{"formula": "MnCr2Se6", "sg": "C2/m", "case": "at T = 600 K", "xc": "r²SCAN+rVV10", "third- to second-order force ratio F_3/F_2 in percent at classical thermal displacements": 28, "percentage of the inverse lifetime of heat-carrying phonons due to four-phonon collisions": 12, "off-diagonal contribution to lattice thermal conductivity in percent": 5}
{"formula": "pyrochlore thulium titanate", "case": "titanium interstitial (Ti_{i})", "xc": "r²SCAN with HSE06 band edges", "N_unpaired (q = +4)": 0.00, "N_unpaired (q = +3)": 1, "N_unpaired (q = +2)": 2, "N_unpaired (q = -2)": 0.00, "N_unpaired (q = -3)": 1, "N_unpaired (q = -4)": 0.00}
{"formula": "InSe3", "sg": "P1", "xc": "HSE06+D3(BJ)", "formation energy per atom [eV atom⁻¹]": -0.33}
{"formula": "WSSe on MgPSe3", "xc": "r²SCAN+rVV10 with HSE06 band edges", "CBO (WSSe relative to MgPSe3) [eV]": 0.236}